{"compound": "Mg4BaSi3", "space_group": "P4/mmm", "method": "r2SCAN meta-GGA", "formation energy [eV per atom]": -0.3}
{"compound": "PdTlNaF6", "space_group": "R3", "method": "r2SCAN meta-GGA", "largest atomic moment [μB]": 1.39, "magnetisation [T]": 0.00, "lead of parallel spins over the best other order [meV per magnetic atom]": -21}